First-principles data

Q: What does r2SCAN, harmonic give for V₃B₂ (space group P4/mbm, No. 127)?
A: The phonon entropy at 298 K calculated with r2SCAN is 67.5 J/(mol K), the highest zone-centre mode frequency from r²SCAN, neglecting LO–TO splitting is 772 cm^-1, the largest imaginary phonon frequency (r2SCAN, given as negative, 0 if none) is 0 cm^-1, the r2SCAN-calculated lowest optical vibrational frequency at Γ (minus sign for imaginary modes) is 239 cm^-1, the average phonon frequency (r2SCAN) is 421 cm^-1 and the vibrational zero-point energy at the r²SCAN level is 78.3 meV/atom.

Task: estimate the DFT (r2SCAN) result for Pt₂TaTi (space group P4/mmm, No. 123).
Answer: ΔE_hull 48 meV/atom, atomisation energy per atom 6.80 eV/atom, D(EF) 0.69 per eV per atom, bare electronic specific heat coefficient γ 6.52 mJ/(mol K²), ρ 16.4 g/cc and formation energy with SOC -0.799 eV/atom